* monoclinic IrRhYb2O6 in C2/m: DFT (r2SCAN) ΔE_hull 53 meV/atom, atomization energy per atom 5.52 eV per atom, total density of states (TDOS) at E_F 0.74 per eV per atom, band value of the electronic specific heat coefficient 17.3 mJ/(mol K²), theoretical density 11.06 g/cm^3, formation energy per atom including spin-orbit coupling -2.177 eV per atom
* tetragonal LiKS in P4/nmm: PET-OMAD-S (machine-learned potential) linear CTE α_avg (300 K) 27.63 ppm/K, mode-averaged Grüneisen parameter at T = 300 K 1.346, C_p at 300 K 70.20 J/(mol K), absolute entropy at 298.15 K 88.32 J/(mol K)
* tetragonal Bi2La2TeSe in P4mm: r2SCAN+rVV10 atomization energy per atom 4.65 eV per atom, total density of states (TDOS) at E_F 0.10 per eV per atom, band value of the electronic specific heat coefficient 1.44 mJ/(mol K²), theoretical density 8.05 g/cm^3, formation energy per atom including spin-orbit coupling -1.516 eV per atom
* monoclinic ZnMg2Ca8 in C2/m: DFT (r2SCAN) ΔE_hull 42 meV/atom, atomization energy per atom 2.00 eV per atom, total density of states (TDOS) at E_F 1.12 per eV per atom, band value of the electronic specific heat coefficient 29.0 mJ/(mol K²), theoretical density 1.86 g/cm^3
* tetragonal CuPtPaSi2 in I-4m2: DFT (r2SCAN) ΔE_hull 0.0 meV/atom, atomization energy per atom 5.82 eV per atom, total density of states (TDOS) at E_F 0.56 per eV per atom, band value of the electronic specific heat coefficient 6.60 mJ/(mol K²), theoretical density 11.09 g/cm^3, formation energy per atom including spin-orbit coupling -0.769 eV per atom
* tetragonal Sn3GaPt4Sr2 in P-4m2: DFT (r2SCAN) ΔE_hull 26 meV/atom, atomization energy per atom 4.75 eV per atom, total density of states (TDOS) at E_F 0.50 per eV per atom, band value of the electronic specific heat coefficient 11.8 mJ/(mol K²), theoretical density 10.24 g/cm^3, formation energy per atom including spin-orbit coupling -0.825 eV per atom
* orthorhombic Ru3TaP2 in Pmc2_1: DFT (r2SCAN) ΔE_hull 13 meV/atom, atomization energy per atom 6.26 eV per atom, total density of states (TDOS) at E_F 0.54 per eV per atom, band value of the electronic specific heat coefficient 7.62 mJ/(mol K²), theoretical density 11.12 g/cm^3, formation energy per atom including spin-orbit coupling -0.649 eV per atom
* Eu3TaO6 in R-3: DFT (r2SCAN) ΔE_hull 0.0 meV/atom, atomization energy per atom 6.48 eV per atom, total density of states (TDOS) at E_F 1.15 per eV per atom, band value of the electronic specific heat coefficient 27.1 mJ/(mol K²), theoretical density 7.85 g/cm^3, formation energy per atom including spin-orbit coupling -3.338 eV per atom; vs experimental value: Eu3TaO6 ((NH4)3FeF6 type, Fm-3m): density 8.45 g/cm³ (powder)
* VMnCoSi in F-43m: PBEsol+DMFT Sommerfeld coefficient γ 20.904 mJ/(mol K²)
* Ni3Si in Pm-3m: PBEsol+DMFT Sommerfeld coefficient γ 7.140 mJ/(mol K²)
* rhombohedral In4La2CaBa in R-3m: DFT (r2SCAN) ΔE_hull 75 meV/atom, atomization energy per atom 3.25 eV per atom, total density of states (TDOS) at E_F 0.62 per eV per atom, band value of the electronic specific heat coefficient 11.60 mJ/(mol K²), theoretical density 5.87 g/cm^3
* rhombohedral ZnNi2PdY4 in R-3m: PBEsol+DMFT Sommerfeld coefficient γ 18.928 mJ/(mol K²)